DFT results

monoclinic ZrTe₃(001)/tetragonal CuAl₂(101), fit 2 was studied in r2SCAN+rVV10, where its W_sep equals 0.839 J/m^2, its shortest film–substrate distance equals 2.64 Å and its contact potential difference V_CPD equals 0.296 eV.